Computed values

With r2SCAN with HSE06 band edges, we obtain for a substitutional aluminum impurity at the titanium site in Ba2Ti4O9F2 in C2/m (Wyckoff site 4i, x = 0.17, y = 0, z = 0.23) (remark: further charges may be stable) a zero phonon line (electron capture at charge 0) of 2.98 eV, a relaxation energy (electron capture at charge 0) of 1.28 eV, a mean phonon energy (electron capture at charge 0) of 57 meV, a lower bound on the Huang Rhys factor (electron capture at charge 0) of 22.6 and an emission peak if radiative (electron capture at charge 0) of 1.70 eV.
With r2SCAN with HSE06 band edges, we obtain for a substitutional lithium impurity at the cadmium site in CdZn3Se4 in P-43m (remark: further charges may be stable) a zero phonon line (electron capture at charge 0) of 1.94 eV, a relaxation energy (electron capture at charge 0) of 0.46 eV, a mean phonon energy (electron capture at charge 0) of 24 meV, a lower bound on the Huang Rhys factor (electron capture at charge 0) of 19.1, a classical barrier to nonradiative capture (electron capture at charge 0) of 1.20 eV and an emission peak if radiative (electron capture at charge 0) of 1.48 eV.
With r2SCAN with HSE06 band edges, we obtain for a substitutional nitrogen impurity at the oxygen site in CaWO4 in I41/a a zero phonon line (electron capture at charge 0) of 3.40 eV, a relaxation energy (electron capture at charge 0) of 1.09 eV, a mean phonon energy (electron capture at charge 0) of 69 meV, a lower bound on the Huang Rhys factor (electron capture at charge 0) of 15.7, a classical barrier to nonradiative capture (electron capture at charge 0) of 1.23 eV and an emission peak if radiative (electron capture at charge 0) of 2.32 eV.
With r2SCAN with HSE06 band edges, we obtain for N on Ga's site in Sr3GaN3 in P63/m a zero phonon line (hole capture at charge 0) of 1.11 eV, a relaxation energy (hole capture at charge 0) of 0.42 eV, a mean phonon energy (hole capture at charge 0) of 43 meV, a lower bound on the Huang Rhys factor (hole capture at charge 0) of 10.0, a classical barrier to nonradiative capture (hole capture at charge 0) of 0.28 eV and an emission peak if radiative (hole capture at charge 0) of 0.69 eV.
Calculations on the calcium vacancy in Ca2SnO4 in Imma (4e Wyckoff site, (x, y, z) = (0, 0.25, 0.61)) with r2SCAN with HSE06 band edges yield a zero phonon line (electron capture at charge -1) of 1.63 eV, a relaxation energy (electron capture at charge -1) of 1.08 eV, a mean phonon energy (electron capture at charge -1) of 54 meV, a lower bound on the Huang Rhys factor (electron capture at charge -1) of 19.8 and a classical barrier to nonradiative capture (electron capture at charge -1) of 0.07 eV.
With r2SCAN with HSE06 band edges, we obtain for hydrogen at an interstitial site in Mo2O4(P2O7) in Pnma a zero phonon line (hole capture at charge 0) of 3.25 eV, a relaxation energy (hole capture at charge 0) of 0.77 eV, a mean phonon energy (hole capture at charge 0) of 111 meV, a classical barrier to nonradiative capture (hole capture at charge 0) of 2.00 eV, an emission peak if radiative (hole capture at charge 0) of 2.48 eV and an emission width at 300 K (hole capture at charge 0) of 0.70 eV.
With DD-RSH-CAM, we obtain for a substitutional iron impurity at the indium site in chalcopyrite AgInS2 a zero phonon line (hole capture at charge -1) of 1.29 eV, a relaxation energy (hole capture at charge -1) of 0.35 eV, a mean phonon energy (hole capture at charge -1) of 40 meV and an emission peak if radiative (hole capture at charge -1) of 0.94 eV.
Calculations on In on Cd's site in RbCdCl3 in Pnma with r2SCAN+rVV10 with HSE06 band edges (remark: further charges may be stable) yield a zero phonon line (hole capture at charge -1) of 3.57 eV, a relaxation energy (hole capture at charge -1) of 1.22 eV, a mean phonon energy (hole capture at charge -1) of 20 meV, a lower bound on the Huang Rhys factor (hole capture at charge -1) of 62.0, a classical barrier to nonradiative capture (hole capture at charge -1) of 1.14 eV and an emission peak if radiative (hole capture at charge -1) of 2.35 eV.
With r2SCAN with HSE06 band edges, we obtain for a substitutional nitrogen impurity at the selenium site in pyrite-type MgSe2 (remark: further charges may be stable) a zero phonon line (electron capture at charge 0) of 1.94 eV, a relaxation energy (electron capture at charge 0) of 0.46 eV, a mean phonon energy (electron capture at charge 0) of 48 meV, a lower bound on the Huang Rhys factor (electron capture at charge 0) of 9.6, a classical barrier to nonradiative capture (electron capture at charge 0) of 1.18 eV and an emission peak if radiative (electron capture at charge 0) of 1.48 eV.
Calculations on a substitutional chlorine impurity at the oxygen site in brannerite-type CdV2O6 in C2/m (Wyckoff site 4i, x = 0.33, y = 0, z = 0.87) with r2SCAN with HSE06 band edges (remark: further charges may be stable) yield a zero phonon line (hole capture at charge 0) of 2.36 eV, a relaxation energy (hole capture at charge 0) of 0.42 eV, a mean phonon energy (hole capture at charge 0) of 90 meV, a lower bound on the Huang Rhys factor (hole capture at charge 0) of 4.6, a classical barrier to nonradiative capture (hole capture at charge 0) of 2.27 eV and an emission peak if radiative (hole capture at charge 0) of 1.94 eV.
Calculations on O vacancy in K3Sm(PO4)2 in P21/m (site 2e at 0.94 0.25 0.9) with r2SCAN with HSE06 band edges (remark: further charges may be stable; By its imaginary polar vibration the perfect crystal would distort at 0 K, and these numbers are for the undistorted form) yield a zero phonon line (electron capture at charge +1) of 4.13 eV, a relaxation energy (electron capture at charge +1) of 1.84 eV, a mean phonon energy (electron capture at charge +1) of 77 meV, a lower bound on the Huang Rhys factor (electron capture at charge +1) of 24.0, a classical barrier to nonradiative capture (electron capture at charge +1) of 0.71 eV and an emission peak if radiative (electron capture at charge +1) of 2.29 eV.
Calculations on the fluorine vacancy in YOF in P21/c with r2SCAN with HSE06 band edges (remark: further charges may be stable) yield a zero phonon line (hole capture at charge 0) of 4.30 eV, a relaxation energy (hole capture at charge 0) of 1.36 eV, a mean phonon energy (hole capture at charge 0) of 42 meV, a lower bound on the Huang Rhys factor (hole capture at charge 0) of 32.7 and an emission peak if radiative (hole capture at charge 0) of 2.94 eV.
Calculations on a substitutional nitrogen impurity at the oxygen site in BaAl4O7 in Pnma (Wyckoff 8d, x = 0.19, y = 0.53, z = 0.15) with r2SCAN with HSE06 band edges yield a zero phonon line (electron capture at charge 0) of 3.59 eV, a relaxation energy (electron capture at charge 0) of 1.65 eV, a mean phonon energy (electron capture at charge 0) of 68 meV, an emission peak if radiative (electron capture at charge 0) of 1.94 eV and an emission width at 300 K (electron capture at charge 0) of 0.85 eV.
With r2SCAN+rVV10 with HSE06 band edges, we obtain for a substitutional lithium impurity at the magnesium site in MgCdSe2 in R3m (remark: further charges may be stable) a zero phonon line (electron capture at charge 0) of 1.83 eV, a relaxation energy (electron capture at charge 0) of 0.47 eV, a mean phonon energy (electron capture at charge 0) of 21 meV, a lower bound on the Huang Rhys factor (electron capture at charge 0) of 22.8, a classical barrier to nonradiative capture (electron capture at charge 0) of 0.99 eV and an emission peak if radiative (electron capture at charge 0) of 1.36 eV.
With r2SCAN+rVV10 with HSE06 band edges, we obtain for the tin vacancy in ZrSnS3 in Pnma (remark: further charges may be stable) a zero phonon line (hole capture at charge -1) of 0.87 eV and a classical barrier to nonradiative capture (hole capture at charge -1) of 0.02 eV.
With r2SCAN with HSE06 band edges, we obtain for a substitutional iron impurity at the zirconium site in Sr2ZrO4 in Pbam (remark: further charges may be stable) a zero phonon line (electron capture at charge 0) of 3.08 eV, a relaxation energy (electron capture at charge 0) of 1.25 eV, a mean phonon energy (electron capture at charge 0) of 75 meV, an emission peak if radiative (electron capture at charge 0) of 1.83 eV and an emission width at 300 K (electron capture at charge 0) of 0.76 eV.
With r2SCAN with HSE06 band edges, we obtain for a substitutional germanium impurity at the boron site in gamma-LiBO2 (remark: further charges may be stable) a zero phonon line (hole capture at charge -1) of 5.88 eV, a relaxation energy (hole capture at charge -1) of 1.80 eV, a mean phonon energy (hole capture at charge -1) of 86 meV, a classical barrier to nonradiative capture (hole capture at charge -1) of 2.32 eV, an emission peak if radiative (hole capture at charge -1) of 4.08 eV and an emission width at 300 K (hole capture at charge -1) of 0.96 eV.
Calculations on the arsenic vacancy in chalcopyrite CdSiAs2 with r2SCAN with HSE06 band edges yield a zero phonon line (electron capture at charge 0) of 0.95 eV, a relaxation energy (electron capture at charge 0) of 0.16 eV, a mean phonon energy (electron capture at charge 0) of 31 meV, a lower bound on the Huang Rhys factor (electron capture at charge 0) of 5.1, a classical barrier to nonradiative capture (electron capture at charge 0) of 0.97 eV and an emission peak if radiative (electron capture at charge 0) of 0.79 eV.
Calculations on the hydrogen vacancy in K2HfH6 in P-62m (3g (0.69, 0, 0.5)) with r2SCAN with HSE06 band edges yield a zero phonon line (hole capture at charge 0) of 2.81 eV, a relaxation energy (hole capture at charge 0) of 0.55 eV, a mean phonon energy (hole capture at charge 0) of 119 meV, a classical barrier to nonradiative capture (hole capture at charge 0) of 2.33 eV, an emission peak if radiative (hole capture at charge 0) of 2.26 eV and an emission width at 300 K (hole capture at charge 0) of 0.61 eV.
Calculations on a magnesium-on-gallium antisite in CuMg2GaS4 in I-42m with r2SCAN with HSE06 band edges (remark: further charges may be stable) yield a zero phonon line (electron capture at charge 0) of 2.27 eV, a relaxation energy (electron capture at charge 0) of 0.16 eV, an emission peak if radiative (electron capture at charge 0) of 2.12 eV and an emission width at 300 K (electron capture at charge 0) of 0.21 eV.
Calculations on an indium-on-silicon antisite in CuInSiS4 in I-4 with r2SCAN with HSE06 band edges (remark: further charges may be stable) yield a zero phonon line (electron capture at charge 0) of 2.09 eV, a relaxation energy (electron capture at charge 0) of 0.24 eV, a mean phonon energy (electron capture at charge 0) of 32 meV, a lower bound on the Huang Rhys factor (electron capture at charge 0) of 7.4, a classical barrier to nonradiative capture (electron capture at charge 0) of 3.59 eV and an emission peak if radiative (electron capture at charge 0) of 1.85 eV.
With r2SCAN+rVV10 with HSE06 band edges, we obtain for the mercury vacancy in HgIn4P4S in R3m a zero phonon line (electron capture at charge -1) of 0.63 eV, a relaxation energy (electron capture at charge -1) of 0.48 eV, a mean phonon energy (electron capture at charge -1) of 15 meV, a lower bound on the Huang Rhys factor (electron capture at charge -1) of 31.2 and a classical barrier to nonradiative capture (electron capture at charge -1) of 0.01 eV.
With HSE, we obtain for the aluminum vacancy in GaAlO3 in R32 a zero phonon line (electron capture at charge -2) of 4.01 eV, a relaxation energy (electron capture at charge -2) of 1.39 eV, a mean phonon energy (electron capture at charge -2) of 67 meV, a lower bound on the Huang Rhys factor (electron capture at charge -2) of 20.7, a classical barrier to nonradiative capture (electron capture at charge -2) of 1.24 eV and an emission peak if radiative (electron capture at charge -2) of 2.62 eV.
Calculations on a substitutional vanadium impurity at the magnesium site in MgGa2SiN4 in I-42m with r2SCAN with HSE06 band edges yield a zero phonon line (electron capture at charge +2) of 2.74 eV, a relaxation energy (electron capture at charge +2) of 0.60 eV, a mean phonon energy (electron capture at charge +2) of 83 meV, a lower bound on the Huang Rhys factor (electron capture at charge +2) of 7.2, a classical barrier to nonradiative capture (electron capture at charge +2) of 1.90 eV and an emission peak if radiative (electron capture at charge +2) of 2.14 eV.